First-principles data

Q: What does r2SCAN give for TmRuGe in Pnma?
A: The temperature coefficient of resistivity at 300 K is 0.35 % per K, the ρ(77 K) is 12 micro-ohm cm, the ρ_wire (8 nm, 300 K, best of three axes) is 53 micro-ohm cm, the current-weighted electron mean free path at 300 K is 2.5 nm, the τ_Drude (300 K) is 7.0 fs and the Wiedemann–Franz electronic thermal conductivity at 300 K is 11 W/(m·K).

Q: What does PBEsol + SOC give for MoW₆Nb in P4/mmm?
A: The temperature coefficient of resistivity at 300 K is 0.37 % per K, the ρ(77 K) is 0.80 micro-ohm cm, the ρ_wire (8 nm, 300 K, best of three axes) is 21 micro-ohm cm, the current-weighted electron mean free path at 300 K is 19 nm, the τ_Drude (300 K) is 19 fs and the Wiedemann–Franz electronic thermal conductivity at 300 K is 110 W/(m·K).

Task: estimate the r2SCAN result for Al₃Pd₂Sm in P6/mmm.
Answer: temperature coefficient of resistivity at 300 K 0.36 % per K, ρ(77 K) 2.4 micro-ohm cm, ρ_wire (8 nm, 300 K, best of three axes) 24 micro-ohm cm, current-weighted electron mean free path at 300 K 10 nm, τ_Drude (300 K) 11 fs and Wiedemann–Franz electronic thermal conductivity at 300 K 49 W/(m·K)